C15 TaCo₂ (space group Fd3̄m, no. 227) by optB88-vdW => m_spin(Co) 0.31 μB